Q: What does PBE give for Lu2RuZn [Fm-3m]?
A: The unit-cell volume (16 atoms) is 315.4 Å³.

Q: What does SevenNet-0 (machine-learned potential) give for zirconium titanate (ZrTiO4) [P2_1]?
A: The cell volume (12 atoms) is 133.2 Å³ and the volume per atom is 11.10 Å³.

Task: estimate the HSE06 result for PbB2HfO6 [R-3].
Answer: volume of the conventional unit cell (hexagonal axes, 30 atoms) 372.0 Å³

Task: estimate the r²SCAN+U result for NiCr2GeO6 [R3].
Answer: unit-cell volume (hexagonal axes, 30 atoms) 288.6 Å³

Task: estimate the r2SCAN result for CsNa2NpF6 [R3].
Answer: unit-cell volume (hexagonal axes, 30 atoms) 517.5 Å³

Task: estimate the GFN1-xTB (tight binding) result for GeSi13 [R3m].
Answer: volume of the conventional unit cell (hexagonal axes, Z = 3) 929.3 Å³

Q: What does PET-OMAD-S (machine-learned potential) give for Ga4PAs3 [P-43m]?
A: The cell volume is 176.2 Å³ and the number of formula units Z is 1.

Q: What does rVV10 give for AlP2N3 [Fmm2]?
A: The volume of the conventional unit cell (Z = 4) is 283.4 Å³.

Task: estimate the r²SCAN+SOC result for Sc4IrAg3 [P4/mmm].
Answer: volume of the unit cell 152.3 Å³, number of atoms in the cell 8 and volume per atom 19.04 Å³

Q: What does PET-OMat-S (machine-learned potential) give for chalcopyrite CuAlSe2 [I-42d]?
A: The conventional cell volume is 354.6 Å³, the number of formula units Z is 4 and the volume per atom is 22.16 Å³.

Task: estimate the r2SCAN result for SrAlSi [P-6m2].
Answer: unit-cell volume 74.73 Å³ and number of atoms in the cell 3

Task: estimate the r2SCAN result for CuAu-type NiPt.
Answer: cell volume V (Z = 1) 26.24 Å³ and volume per atom 13.12 Å³